Calculated properties

* ZrSb3 (space group P21/m): r2SCAN+D3 volume of the unit cell (Z = 12) 1226 Å³
* BaMg₄Ge₂Si (space group P4/mmm, tetragonal): LDA cell volume 178.0 Å³, number of atoms in the cell 8, volume per atom 22.25 Å³
* NaSrLaTeO₆ (space group F-43m, cubic): r²SCAN unit cell volume 525.4 Å³, number of atoms in the cell 40
* Au2HgSnS2Te2 (space group Fmm2): PBEsol+D3(BJ) unit-cell volume 865.2 Å³, number of formula units Z 4
* CuIrTe₂ (space group R3m, rhombohedral): optB86b-vdW unit cell volume (hexagonal axes, Z = 3) 275.9 Å³
* Co2Ni7H3 (space group P-31m): r²SCAN volume of the unit cell (Z = 1) 101.0 Å³
* RbTl₂Br₃ (space group P-3m1, trigonal): r2SCAN+rVV10 conventional cell volume (6 atoms) 190.2 Å³, volume per atom 31.70 Å³
* InAl₅AsSb₅ (space group P3m1, trigonal): MS1 unit-cell volume (Z = 1) 355.8 Å³
* NaTlO₂ (space group R-3m, rhombohedral): r2SCAN+rVV10 unit cell volume (hexagonal axes, 12 atoms) 158.8 Å³
* TlNiInF₆ (space group P312, trigonal): GGA-PBEsol unit-cell volume 153.1 Å³, number of atoms in the cell 9
* MgCu2-type ZrZn₂: MACE-MPA-0 (machine-learned potential) volume of the conventional unit cell 400.7 Å³, number of atoms in the cell 24
* dyscrasite (Ag₃Sb) (space group Pmm2, orthorhombic): r²SCAN conventional cell volume (4 atoms) 78.84 Å³
* B1 yttrium monosulfide: r2SCAN+rVV10 volume of the conventional unit cell 167.1 Å³, number of atoms in the cell 8, volume per atom 20.89 Å³
* Sn₂TiSSe₅ (space group P3m1, trigonal): LDA conventional cell volume 206.1 Å³, number of formula units Z 1
* CsFePdF₆ (space group Imma, orthorhombic): r2SCAN+U conventional cell volume 605.2 Å³, number of atoms in the cell 36, volume per atom 16.81 Å³
* Ag₂CuSiSSe₃ (space group Cm, monoclinic): PET-OMat-S (machine-learned potential) cell volume 368.1 Å³, number of formula units Z 2
* Ti2FeGa8 (space group P4/mmm): r²SCAN unit cell volume (11 atoms) 168.0 Å³
* silicon dioxide (space group Ama2, orthorhombic): LDA unit-cell volume (Z = 8) 322.7 Å³, volume per atom 13.45 Å³
* SrBiO₂Cl (space group Cmcm, orthorhombic): r²SCAN unit cell volume (20 atoms) 401.0 Å³
* RhPd₃ (space group I4/mmm, tetragonal): r2SCAN+rVV10 (remark: doubtful) cell volume 116.0 Å³, number of formula units Z 2
* Cu₂ZnSiTe₂S₂ (space group P1, triclinic): r2SCAN+rVV10 volume of the conventional unit cell (8 atoms) 172.8 Å³
* titanium monosilicide (space group Cmmm, orthorhombic): GGA-PBEsol cell volume V 56.70 Å³, number of atoms in the cell 4, volume per atom 14.17 Å³
* CsCl-type cobalt aluminide: OFR2 volume of the unit cell 22.40 Å³, number of atoms in the cell 2, volume per atom 11.20 Å³
* hexagonal Na3Bi (space group P63/mmc): HSE cell volume V 246.3 Å³, number of formula units Z 2